PET-OMAD-S (machine-learned potential) run on TiVGe4 (F222) finished: conventional cell volume (24 atoms) = 356.7 Å³, volume per atom = 14.86 Å³
GGA-PBEsol run on Si2GeO6 (C2, no. 5) finished: conventional cell volume = 235.2 Å³, number of atoms in the cell = 18, volume per atom = 13.07 Å³
PET-OMat-S (machine-learned potential) run on TiTa2W2Cr (C2/m, no. 12) finished: cell volume V (12 atoms) = 197.0 Å³
r²SCAN run on Li3Zn2Be2Al3S10 (I-42d, no. 122) finished: unit-cell volume = 1469 Å³, number of atoms in the cell = 80
GGA-PBE run on sodium lanthanum titanate (NaLaTi2O6) (I-42m, no. 121) finished: unit cell volume = 235.5 Å³, number of atoms in the cell = 20
r²SCAN run on Zn3Mo2N4 (R-3m) finished: conventional cell volume (hexagonal axes, 27 atoms) = 279.7 Å³
r²SCAN run on MnNi6Sn (P-6m2) finished: unit cell volume (8 atoms) = 96.00 Å³
r²SCAN run on La2NbIr4Ge3 (P-4m2, no. 115) finished: cell volume (Z = 1) = 190.6 Å³
r²SCAN run on LaLiAuAg (R3m, no. 160) finished: cell volume V (hexagonal axes, 12 atoms) = 270.5 Å³, volume per atom = 22.54 Å³
r²SCAN run on Hf2ZrSiO8 (I-42m, no. 121) finished: cell volume = 255.1 Å³, number of atoms in the cell = 24, volume per atom = 10.63 Å³
r²SCAN run on LaScRhSi2 (I-4m2, no. 119) finished: volume of the unit cell = 195.8 Å³, number of atoms in the cell = 10
r²SCAN+rVV10 run on CaBi2O4 (R-3m, no. 166) finished: unit cell volume (hexagonal axes, Z = 3) = 382.5 Å³
GGA-PBEsol run on La2Zn6Sn3 (P-62m, no. 189) finished: unit cell volume = 233.6 Å³, number of formula units Z = 1, volume per atom = 21.23 Å³
r²SCAN run on CsSiNH4F14 (P21) finished: cell volume = 556.5 Å³, number of atoms in the cell = 42
HSE run on ScPd2Mg2 (P-3m1) finished: cell volume V = 98.17 Å³, number of atoms in the cell = 5
LAK run on ScAgGaSn (Pmmm, no. 47) finished: unit cell volume = 82.36 Å³, number of atoms in the cell = 4, volume per atom = 20.59 Å³
SOGGA run on InBiS3 (Pnma, no. 62) finished: cell volume V (20 atoms) = 463.2 Å³
PET-MAD-S 1.6 (machine-learned potential) run on CuPAs2 (I-42d, no. 122) finished: cell volume V (Z = 4) = 318.8 Å³
SevenNet-l3i5 (machine-learned potential) run on Ni4N3 (I4/mmm) finished: unit cell volume (14 atoms) = 125.4 Å³
HSE run on Ga2In2BN5 (Imm2, no. 44) finished: volume of the conventional unit cell (Z = 2) = 230.9 Å³
r²SCAN+rVV10 run on GaB2Sb2P (Amm2) finished: conventional cell volume (Z = 4) = 463.5 Å³
SevenNet-0 (machine-learned potential) run on GeSiCSn (P3m1, no. 156) finished: volume of the conventional unit cell (Z = 1) = 75.07 Å³
HSE run on MoRh2Al (P4/mmm, no. 123) finished: unit cell volume = 54.55 Å³, number of atoms in the cell = 4, volume per atom = 13.64 Å³
r²SCAN run on HfZrCSi (R3m, no. 160) finished: conventional cell volume (hexagonal axes) = 189.9 Å³, number of formula units Z = 3